According to r2SCAN+rVV10 with HSE06 band edges, a Li-on-Cd substitution in tetragonal Ag2CdSnS4 (No. 121) (at the chemical potential limit most favorable to the defect) has a formation energy with Fermi level at valence band top (charge 0) of 0.90 eV and a formation energy with Fermi level at valence band top (charge -1) of 0.99 eV.

According to r2SCAN with HSE06 band edges, an As-on-Si substitution in monoclinic La2Si2O7 (No. 12) (at the chemical potential limit most favorable to the defect) has a formation energy with Fermi level at valence band top (charge +1) of -2.04 eV, a formation energy with Fermi level at valence band top (charge 0) of 1.82 eV, a formation energy with Fermi level at valence band top (charge -1) of 4.84 eV, a formation energy with Fermi level at valence band top (charge -2) of 10.66 eV and a formation energy with Fermi level at valence band top (charge -3) of 15.47 eV.

According to r2SCAN+rVV10 with HSE06 band edges, a Hg vacancy defect in tetragonal MgHgSe2 (No. 115) (at the chemical potential limit most favorable to the defect) (remark: further charges may be stable) has a formation energy with Fermi level at valence band top (charge +2) of 1.28 eV, a formation energy with Fermi level at valence band top (charge 0) of 2.05 eV, a formation energy with Fermi level at valence band top (charge -1) of 2.58 eV and a formation energy with Fermi level at valence band top (charge -2) of 3.47 eV.

At the r2SCAN with HSE06 band edges level, N on Si's site in diamond cubic Si (Fd-3m) (in the growth that favours it most) (remark: further charges may be stable) shows a formation energy with Fermi level at valence band top (charge 0) of 3.70 eV and a formation energy with Fermi level at valence band top (charge -1) of 4.63 eV.

According to r2SCAN with HSE06 band edges, Hg on Cd's site in HgCdO2 (C2/m) (in equilibrium with the phases into which the crystal would decompose) (remark: The perfect crystal gains by a distortion that a defect or a carrier set off in another calculation, so it is probably unstable at 0 K, and these numbers are for the undistorted form) has a formation energy with Fermi level at valence band top (charge +1) of 0.31 eV and a formation energy with Fermi level at valence band top (charge 0) of 0.63 eV.

At the r2SCAN+rVV10 with HSE06 band edges level, interstitial Cu in Cu2MoSe4 (P-42m) (in the growth that favours it most) shows a formation energy with Fermi level at valence band top (charge +1) of 0.07 eV and a formation energy with Fermi level at valence band top (charge 0) of 1.23 eV.

According to r2SCAN with HSE06 band edges, O vacancy in Bi2MgO6 (P42/mnm) (site 4f at 0.3 0.3 0, in equilibrium with the phases into which the crystal would decompose) (remark: further charges may be stable) has a formation energy with Fermi level at valence band top (charge +2) of -1.02 eV.

At the r2SCAN with HSE06 band edges level, a Zr-on-La substitution in orthorhombic La3AlO6 (No. 36) (8b site (0.19, 0.39, 0.04), under growth conditions most favorable to the defect) shows a formation energy with Fermi level at valence band top (charge +1) of -2.95 eV, a formation energy with Fermi level at valence band top (charge 0) of 2.00 eV and a formation energy with Fermi level at valence band top (charge -1) of 6.96 eV.

At the r2SCAN with HSE06 band edges level, a P vacancy defect in triclinic RuP3 (No. 2) (2i site at (0.16, 0.78, 0.34), under the growth conditions most favorable for the defect) (remark: further charges may be stable) shows a formation energy with Fermi level at valence band top (charge +1) of 2.22 eV, a formation energy with Fermi level at valence band top (charge 0) of 3.24 eV, a formation energy with Fermi level at valence band top (charge -1) of 4.51 eV and a formation energy with Fermi level at valence band top (charge -2) of 6.13 eV.

According to r2SCAN with HSE06 band edges, a C-on-O substitution in cubic perovskite SrSiO3 (at the chemical potential limit most favorable to the defect) (remark: further charges may be stable) has a formation energy with Fermi level at valence band top (charge +4) of -4.15 eV, a formation energy with Fermi level at valence band top (charge +1) of 2.50 eV, a formation energy with Fermi level at valence band top (charge 0) of 3.97 eV, a formation energy with Fermi level at valence band top (charge -1) of 7.53 eV and a formation energy with Fermi level at valence band top (charge -2) of 11.95 eV.

At the r2SCAN with HSE06 band edges level, a H interstitial in topaz-type Al2GeO4F2 (at the chemical potential limit most favorable to the defect) shows a formation energy with Fermi level at valence band top (charge +1) of -2.18 eV, a formation energy with Fermi level at valence band top (charge 0) of 3.45 eV and a formation energy with Fermi level at valence band top (charge -1) of 7.66 eV.

At the r2SCAN+rVV10 with HSE06 band edges level, Al on Ge's site in LaInGeS4 (P21) (in the growth that favours it most) shows a formation energy with Fermi level at valence band top (charge +1) of 0.31 eV, a formation energy with Fermi level at valence band top (charge 0) of 0.58 eV and a formation energy with Fermi level at valence band top (charge -1) of 1.19 eV.

According to r2SCAN with HSE06 band edges, a native O interstitial in monoclinic NaErO2 (No. 15) (at the chemical potential limit most favorable to the defect) has a formation energy with Fermi level at valence band top (charge +1) of 1.34 eV, a formation energy with Fermi level at valence band top (charge 0) of 2.07 eV, a formation energy with Fermi level at valence band top (charge -1) of 5.46 eV and a formation energy with Fermi level at valence band top (charge -2) of 9.06 eV.

According to r2SCAN with HSE06 band edges, a native Cu interstitial in hexagonal CaCuSb (No. 194) (at the chemical potential limit most favorable to the defect) has a formation energy with Fermi level at valence band top (charge +1) of 1.46 eV and a formation energy with Fermi level at valence band top (charge 0) of 1.74 eV.

According to r2SCAN with HSE06 band edges, an Al-on-Zn substitution in monoclinic Ca5ZnO6 (No. 12) (at the chemical potential limit most favorable to the defect) has a formation energy with Fermi level at valence band top (charge +1) of -2.13 eV and a formation energy with Fermi level at valence band top (charge -1) of 7.57 eV.

At the r2SCAN with HSE06 band edges level, Sr on Ag's site in delafossite AgRhO2 (R-3m) (in the growth that favours it most) (remark: further charges may be stable) shows a formation energy with Fermi level at valence band top (charge +1) of 2.02 eV and a formation energy with Fermi level at valence band top (charge 0) of 4.08 eV.

At the r2SCAN with HSE06 band edges level, a Pd interstitial in AlN (at the chemical potential limit most favorable to the defect) shows a formation energy with Fermi level at valence band top (charge +4) of 3.08 eV, a formation energy with Fermi level at valence band top (charge +3) of 3.19 eV, a formation energy with Fermi level at valence band top (charge +2) of 3.69 eV, a formation energy with Fermi level at valence band top (charge +1) of 5.21 eV, a formation energy with Fermi level at valence band top (charge -1) of 12.85 eV and a formation energy with Fermi level at valence band top (charge -2) of 18.62 eV.

At the r2SCAN with HSE06 band edges level, an O vacancy defect in triclinic CaBi6V4O20 (No. 2) (2i site at (0.06, 0.81, 0.42), under the growth conditions most favorable for the defect) (remark: further charges may be stable) shows a formation energy with Fermi level at valence band top (charge +2) of -4.12 eV and a formation energy with Fermi level at valence band top (charge 0) of 2.30 eV.

At the r2SCAN with HSE06 band edges level, a H interstitial in orthorhombic CaMgB14 (No. 74) (at the chemical potential limit most favorable to the defect) shows a formation energy with Fermi level at valence band top (charge +1) of -0.31 eV and a formation energy with Fermi level at valence band top (charge 0) of 1.43 eV.

At the r2SCAN with HSE06 band edges level, interstitial Lu in zircon-type LuVO4 (I41/amd) (in the growth that favours it most) (remark: further charges may be stable) shows a formation energy with Fermi level at valence band top (charge +3) of -5.38 eV, a formation energy with Fermi level at valence band top (charge +2) of -2.71 eV and a formation energy with Fermi level at valence band top (charge +1) of 0.53 eV.

According to r2SCAN with HSE06 band edges, a Mg-on-Ga substitution in cubic Ba2GaNbO6 (No. 225) (at the chemical potential limit most favorable to the defect) has a formation energy with Fermi level at valence band top (charge +1) of 1.66 eV and a formation energy with Fermi level at valence band top (charge -1) of 2.18 eV.

According to r2SCAN+rVV10 with HSE06 band edges, As on Al's site in CuAu-ordered InAlAs2 (P-4m2) (in the growth that favours it most) has a formation energy with Fermi level at valence band top (charge +2) of 0.43 eV, a formation energy with Fermi level at valence band top (charge +1) of 0.68 eV, a formation energy with Fermi level at valence band top (charge 0) of 1.35 eV, a formation energy with Fermi level at valence band top (charge -1) of 3.13 eV and a formation energy with Fermi level at valence band top (charge -2) of 4.95 eV.

According to r2SCAN with HSE06 band edges, a Pb-on-Bi substitution in α-BiAsO4 (at the chemical potential limit most favorable to the defect) (remark: further charges may be stable) has a formation energy with Fermi level at valence band top (charge -1) of 2.61 eV.

At the r2SCAN with HSE06 band edges level, a F-on-O substitution in alpha-Mg2SiO4 (Wyckoff 8d, x = 0.16, y = 0.53, z = 0.28, optimal growth conditions for forming this defect) shows a formation energy with Fermi level at valence band top (charge +1) of -2.84 eV, a formation energy with Fermi level at valence band top (charge 0) of 2.75 eV and a formation energy with Fermi level at valence band top (charge -1) of 7.88 eV.

At the r2SCAN with HSE06 band edges level, Al on Hf's site in Ca3HfZr2N6 (C2/m) (in the growth that favours it most) shows a formation energy with Fermi level at valence band top (charge +3) of 2.15 eV, a formation energy with Fermi level at valence band top (charge +2) of 2.60 eV, a formation energy with Fermi level at valence band top (charge +1) of 3.57 eV and a formation energy with Fermi level at valence band top (charge -1) of 3.13 eV.

According to r2SCAN+rVV10 with HSE06 band edges, an O-on-As substitution in cubic Al4Sb3As (No. 215) (at the chemical potential limit most favorable to the defect) (remark: further charges may be stable) has a formation energy with Fermi level at valence band top (charge +1) of 2.62 eV, a formation energy with Fermi level at valence band top (charge 0) of 3.41 eV and a formation energy with Fermi level at valence band top (charge -1) of 4.10 eV.

At the r2SCAN with HSE06 band edges level, a N-on-O substitution in tetragonal AgZn2GaO4 (No. 121) (chemical potentials set by the host's decomposition products) (remark: further charges may be stable) shows a formation energy with Fermi level at valence band top (charge +1) of 3.82 eV, a formation energy with Fermi level at valence band top (charge 0) of 4.41 eV and a formation energy with Fermi level at valence band top (charge -1) of 6.10 eV.

According to r2SCAN with HSE06 band edges, a N-on-S substitution in hexagonal ZnS (at the chemical potential limit most favorable to the defect) (remark: further charges may be stable) has a formation energy with Fermi level at valence band top (charge +1) of 2.89 eV and a formation energy with Fermi level at valence band top (charge -1) of 3.20 eV.

At the r2SCAN+rVV10 with HSE06 band edges level, a Ta-on-Zr substitution in 1T-ZrS2 (at the chemical potential limit most favorable to the defect) shows a formation energy with Fermi level at valence band top (charge +1) of -0.83 eV, a formation energy with Fermi level at valence band top (charge 0) of 0.54 eV and a formation energy with Fermi level at valence band top (charge -1) of 2.56 eV.

At the r2SCAN+rVV10 with HSE06 band edges level, interstitial H in KAgHfTe2Se (P21/m) (in the growth that favours it most) shows a formation energy with Fermi level at valence band top (charge +1) of 1.43 eV and a formation energy with Fermi level at valence band top (charge -1) of 1.94 eV.

At the r2SCAN with HSE06 band edges level, O vacancy in Sr3GeO5 (P4/ncc) (site 4c at 0.25 0.25 0.29, in the growth that favours it most) (remark: further charges may be stable) shows a formation energy with Fermi level at valence band top (charge +2) of -4.26 eV, a formation energy with Fermi level at valence band top (charge +1) of -1.37 eV and a formation energy with Fermi level at valence band top (charge 0) of 2.72 eV.

At the r2SCAN+rVV10 with HSE06 band edges level, an Al-on-Si substitution in monoclinic BaGeSiS4 (No. 11) (at the chemical potential limit most favorable to the defect) shows a formation energy with Fermi level at valence band top (charge +1) of 0.87 eV, a formation energy with Fermi level at valence band top (charge 0) of 1.28 eV and a formation energy with Fermi level at valence band top (charge -1) of 2.19 eV.